DFT results

Ba2Ag2S3O (Fmmm) / hybrid DFT (HSE06) (remark: doubtful: the cell and its end members may not have kept one structure) / ΔH_mix relative to BaAgO2 (P4/mmm) and BaAgS2 (P4/mmm): 88.18 meV atom⁻¹